Computed values

Formula & Space group & Functional & Result \\
\hline
FrCuS & Cmcm & r2SCAN+rVV10 & c-axis hole effective mass 0.25 m_e; effective hole mass parallel to a 4.8 m_e; m*_h,b 18 m_e \\
wurtzite boron nitride & - & DFT-r2SCAN & hole effective mass in the ab plane 0.81 m_e; c-axis hole effective mass 1.3 m_e \\
La4Ti5Si4O22 & C2/m & r2SCAN+U & m*_h,b 0.45 m_e; effective hole mass parallel to a 6.5 m_e \\
K3EuSb2O6 & P-3m1 & DFT-r2SCAN & hole effective mass in the ab plane 3.8 m_e; c-axis hole effective mass 5.0 m_e \\
RbLiO & Pnma & DFT-r2SCAN & m*_h,b 7.9 m_e; c-axis hole effective mass 19 m_e; effective hole mass parallel to a 23 m_e \\
NaAlF5 & C2/c & DFT-r2SCAN & c-axis hole effective mass 4.3 m_e; hole effective mass perpendicular to the bc plane 17 m_e; m*_h,b 19 m_e \\
PrSF & P4/nmm & DFT-r2SCAN & hole effective mass in the ab plane 0.48 m_e; c-axis hole effective mass 4.9 m_e \\
KNiBr3 & Pnma & r2SCAN+U+rVV10 & m*_h,b 0.72 m_e \\
Na2SrSn3O8 & R3m & DFT-r2SCAN & hole effective mass in the ab plane 6.9 m_e \\
NASICON-type Na3Fe2(PO4)3 & C2/c & r2SCAN+U & m*_h,b 1.9 m_e; valence-band hole effective mass at an angle of 9° to a 2.1 m_e; m* of holes at 9° from the normal to (001) 11 m_e \\
MgRh2IrO6 & R3 & DFT-r2SCAN & hole effective mass in the ab plane 11 m_e; c-axis hole effective mass 3.8 m_e \\
C18H14N2O2 & P-1 & r2SCAN+rVV10 & valence-band hole effective mass at an angle of 11° to a 5.0 m_e; effective mass of holes at an angle of 25° to [1−10] 18 m_e; effective mass of holes at an angle of 9° to [01−1] 26 m_e \\
RbVS3 & Cmc2_1 & r2SCAN+rVV10 & effective hole mass parallel to a 1.4 m_e; m*_h,b 1.7 m_e; c-axis hole effective mass 4.7 m_e \\
TlMgBr2Cl & P4/mmm & r2SCAN+rVV10 & hole effective mass in the ab plane 0.87 m_e; c-axis hole effective mass 6.0 m_e \\
RbNaCoBr4 & P2_1/m & r2SCAN+U+rVV10 & m*_h,b 3.5 m_e; valence-band hole effective mass at an angle of 7° to a 7.5 m_e; m* of holes at 7° from the normal to (001) 40 m_e \\
Th(SO4)(OH)2 & Pnma & DFT-r2SCAN & m*_h,b 1.7 m_e; c-axis hole effective mass 7.5 m_e; effective hole mass parallel to a 45 m_e \\
Ga2(HPO3)3 (gallium phosphite) & P6_3/m & DFT-r2SCAN & hole effective mass in the ab plane 35 m_e; c-axis hole effective mass 2.9 m_e \\
K3NaNp2S6 & C2/m & r2SCAN+rVV10 & effective hole mass parallel to a 5.7 m_e \\
BaSb2Te4 & Cmcm & r2SCAN+rVV10 & effective hole mass parallel to a 0.31 m_e; m*_h,b 0.39 m_e; c-axis hole effective mass 0.56 m_e \\
Cs2HfO3 & Cmcm & DFT-r2SCAN & c-axis hole effective mass 2.4 m_e; m*_h,b 4.0 m_e; effective hole mass parallel to a 15 m_e \\
InF & Pbcm & r2SCAN+rVV10 & c-axis hole effective mass 0.16 m_e; m*_h,b 0.78 m_e; effective hole mass parallel to a 1.3 m_e \\
Zn2(SeO4)(TeO3) & P21 & DFT-r2SCAN & effective mass of holes at an angle of 4° to [101] 6.3 m_e; m*_h,b 9.0 m_e; effective mass of holes at an angle of 23° to [10−1] 15 m_e \\
CaEuI4 & P2/m & r2SCAN+rVV10 & m*_h,b 9.8 m_e \\
BaY2O4 (barium yttrium oxide) & Cmcm & DFT-r2SCAN & effective hole mass parallel to a 2.7 m_e; m*_h,b 3.0 m_e; c-axis hole effective mass 6.6 m_e \\